Computed values

We ran r²SCAN on LiTl4Y3 [R-3m, rhombohedral] and found that its energy above hull (E_hull) is 8 meV per atom, its cohesive energy is 3.22 eV/atom, its density of states at the Fermi level is 0.40 per eV per atom, its bare Sommerfeld coefficient is 7.52 mJ/(mol K²), its theoretical density is 8.76 g/cc and its formation energy with SOC is -0.488 eV/atom. We ran r²SCAN on AgF6GaMg [P-31c, trigonal] and found that its vib. entropy (50 K) is 25.2 J/(mol K), its vib. entropy (100 K) is 71.1 J/(mol K), its vib. entropy (200 K) is 156.6 J/(mol K), its vib. entropy (298 K) is 225.9 J/(mol K), its vib. entropy (600 K) is 368.1 J/(mol K) and its vib. entropy (1000 K) is 478.8 J/(mol K). We ran PBEsol+DMFT on AlGeTi [P-62m, hexagonal] and found that its Sommerfeld constant is 9.429 mJ/(mol K²). When Cl6HfHg3Se2 [P21/c, monoclinic] is calculated with r2SCAN+rVV10, the CV,m at 50 K is 133 J/(mol K), the CV,m at 100 K is 214 J/(mol K), the CV,m at 200 K is 270 J/(mol K), the CV,m at 298 K is 286 J/(mol K), the CV,m at 600 K is 295 J/(mol K) and the CV,m at 1000 K is 298 J/(mol K).